Calculated properties

tetragonal La2Ir4Ga3Al [P-4m2] by r²SCAN (remark: metallic, and in good metals electrons carry most of the heat) => K/G 3.32, longitudinal sound velocity 4.22 km s⁻¹, transverse acoustic velocity 1.96 km s⁻¹, average sound velocity 2.20 km s⁻¹, Debye temperature TD 246 K, κph,min 0.64 W m-1 K-1
AuRhS2 [R-3m] by r²SCAN => K/G 3.19, longitudinal sound velocity 4.55 km s⁻¹, transverse acoustic velocity 2.14 km s⁻¹, average sound velocity 2.41 km s⁻¹, Debye temperature TD 269 K, κph,min 0.69 W m-1 K-1
Y2MgRh2 [Immm] by r²SCAN (remark: metallic, and in good metals electrons carry most of the heat) => K/G 3.05, longitudinal sound velocity 4.63 km s⁻¹, transverse acoustic velocity 2.21 km s⁻¹, average sound velocity 2.49 km s⁻¹, Debye temperature TD 269 K, κph,min 0.67 W m-1 K-1
HfNb3Mn8 [Cm] by r²SCAN (remark: metallic, and in good metals electrons carry most of the heat) => K/G 1.03, longitudinal sound velocity 5.34 km s⁻¹, transverse acoustic velocity 3.48 km s⁻¹, average sound velocity 3.81 km s⁻¹, Debye temperature TD 461 K, κph,min 1.1 W m-1 K-1